GaCoRhHf (space group #216)
functional: PBEsol+DMFT
Sommerfeld coefficient γ: 20.200 mJ/(mol K²)

CuPdSrAsSb (space group #129)
functional: PBEsol+DMFT
Sommerfeld coefficient γ: 4.000 mJ/(mol K²)

C49-TiSi2
functional: PBEsol+DMFT
Sommerfeld coefficient γ: 1.812 mJ/(mol K²)
expt.: TiSi2 (face-centred orthorhombic, Fddd): Sommerfeld coefficient 3.36 mJ/(mol K²) (single crystal, low-temperature heat capacity)

CoBaGe (space group #129)
functional: PBEsol+DMFT
Sommerfeld coefficient γ: 7.218 mJ/(mol K²)